## orthorhombic scandium(III) selenide [Fddd, no. 70]
HSE06 + spin-orbit coupling results
intrinsic thermopower at 900 K: -87 μV K⁻¹

## LaRh2Ge2 [I4/mmm]
r²SCAN results
relative increase in electrical resistivity with temperature at 300 K: 0.36 % per K
resistivity ρ at T = 77 K: 3.7 micro-ohm cm
ρ$_{wire}$ (8 nm, 300 K, best of three axes): 21 micro-ohm cm
current-weighted electron mean free path at 300 K: 8.5 nm
Drude scattering time τ at 300 K: 14 fs
electronic thermal conductivity from the Wiedemann–Franz law at 300 K: 33 W/mK

## rhombohedral Bi$_{10}$Te$_3$ [R-3m, no. 166]
r²SCAN+rVV10 results
stiffness matrix element C$_{11}$: 76.4 GPa
stiffness matrix element C$_{12}$: 22.9 GPa
stiffness matrix element C$_{13}$: 23.7 GPa
stiffness matrix element C$_{33}$: 34.2 GPa
stiffness matrix element C$_{44}$: 22.4 GPa
stiffness matrix element C$_{14}$: 13.2 GPa

## hexagonal YbGa$_2$ [P6$_3$/mmc, no. 194]
r²SCAN results
average interband dielectric loss factor ε″ over the 800–2500 nm band: 29

## TaNb2Mo2W6 [Cm], -3% biaxial strain in the (100) plane
r²SCAN results
average volume per atom: 16 Å³ per atom

## tetragonal AgIr$_2$Cu [P4/mmm, no. 123], on the lattice of RuIr2Cu
HSE results
DOS within ~0.2 eV of E$_F$: 1.086 states/eV per atom
Fermi velocity averaged over the Fermi surface: 4.147 10⁵ m/s

## SmZnPO [R-3m], at 600 K
r²SCAN results
grain-interior phonon thermal conductivity parallel to a at 100 nm grain size: 3.5 W/mK
lattice thermal conductivity κ$_L$ of an individual 100 nm crystallite along the b axis: 3.5 W/mK
single-grain lattice thermal conductivity κ$_l$ (c axis, 100 nm grain): 1.7 W/mK

## monoclinic K$_2$BaZn$_2$Se$_4$ [C2/m, no. 12]
r²SCAN+rVV10 results
Se 4p orbital occupancy per atom: 5.3
centre of gravity of the occupied Se 4p states with respect to the top of the valence band: -1.72 eV

## monoclinic Mn$_4$As$_3$ [C2/m, no. 12]
r²SCAN results
average volume per atom: 17 Å³ per atom

## AgIn$_5$Se$_8$(001) [P-42m]/Si(100) [Fd-3m] interface
r²SCAN+rVV10 results
shortest nearest-neighbor distance across the interface: 2.25 angstrom
potential step due to the interface dipole: 0.54 eV

## amorphous WSiN (atomic ratio W:Si:N = 50:20:30)
r²SCAN results
remark: a learned potential made the glass
vibrational specific heat (harmonic, T = 500 K): 0.224 J/(g K)
vibrational specific heat (harmonic, T = 600 K): 0.230 J/(g K)

## tetragonal WAl [I4$_1$/amd, no. 141]
r²SCAN+D3(BJ)-ATM results
remark: doubtful
calculated E$_{gap}$: 0.0 eV